DFT results

At the r2SCAN with the RPA's correction level, a neutral oxygen vacancy in zircon VScO4 shows a RPA-corrected E_f(V_O) of 5.18 eV.
According to HSE, nitrogen on the arsenic site complexed with indium on the gallium site in GaAs has a net magnetic moment of the defect with charge 0 of 0 μ_B.
At the r2SCAN+U level, MnCoLi2Cl6 [R3, rhombohedral] shows a volume magnetization μ_0M of 0.12 T.
At the r²SCAN level, AuNb3Ta4 [Pmmm, orthorhombic] shows an average Ta Bader charge of 0.28 e, an average Nb Bader charge of 0.14 e and an average Au Bader charge of -1.55 e.
At the r²SCAN level, K2Mn3S4 [P2/c] shows a root-mean-square displacement of sulfur atoms along a at 298 K of 0.118 angstrom, an rms displacement of S along the b axis at 298 K of 0.120 angstrom and a u_rms of S along c at 298 K of 0.119 angstrom.
At the r2SCAN with HSE06 band edges level, strontium on the silver site in Al3AgAs2Se2 [P-4m2, tetragonal] (in the growth that favours it most) shows a defect formation energy ΔH_D,q (q = +1, E_F = E_V) of 0.79 eV, a defect formation energy ΔH_D,q (q = 0, E_F = E_V) of 2.82 eV and a defect formation energy ΔH_D,q (q = -1, E_F = E_V) of 5.55 eV.
According to r2SCAN+rVV10, amorphous Ta0.68La0.32Ox (remark: a learned potential made the glass) has a ρ of 7.374 g/cc, a Young's modulus of 84.1 GPa, a cation coordination number (mean) of 6.27, a mean bond length of 2.173 angstrom and an energy of formation ΔE_f of -3.29 eV atom⁻¹.
At the r²SCAN level, Al2PdHf [P4/mmm, tetragonal] shows a hyperbolic window width of 0.00 eV and an absorptive part ε_2 of the interband dielectric function averaged from 800 to 2500 nm of 31.